r2SCAN gives Mg$_{13}$Ir [C2/m, #12] a states at the Fermi level per eV per atom of its element (Ir 5d) of 0.30. r2SCAN gives Zn2SnSiN4 [Pmn21] a highest phonon frequency of 893 cm-1, a highest longitudinal phonon frequency at gamma of 893 cm-1, a mean phonon frequency of 428 cm-1, a Debye temperature of the mean phonon frequency of 821 K, a widest phonon gap of 93 cm-1 and a zero point energy of 79.6 meV/atom. r2SCAN+rVV10 gives hexagonal germanium(II) selenide (T = 600 K) a median speed (heat carriers along the worst direction) of 1.3 km/s and a median lifetime (heat carriers along the worst direction) of 29 ps. r2SCAN predicts that W$_{2}$FePt$_{9}$ [P4/mmm, #123] has a transverse speed of sound in a polycrystal of 2.133 km/s and an elastic Debye temperature of 288.6 K. PBEsol+DMFT gives BaFe$_{2}$C$_{2}$ [I4/mmm, #139] a computed band gap of 0.00 eV. HSE06 predicts that UCm$_{2}$N$_{4}$ [Pbam, #55] has a computed band gap of 2.28 eV. r2SCAN+rVV10 predicts that In(101) in contact with TiO2-terminated SrTiO$_{3}$(001) (remark: this method failed a lab check: a work of adhesion's change between two substrates) has a work of separation of 0.700 J/m², a work of adhesion (at most twice the metal's surface energy) of 0.701 J/m² and a contact angle of 69.1 degrees. PBEsol predicts that Hf$_{3}$Fe$_{2}$CuSn$_{3}$ [P$\bar{6}$2m, #189] has a bulk modulus of 139 GPa.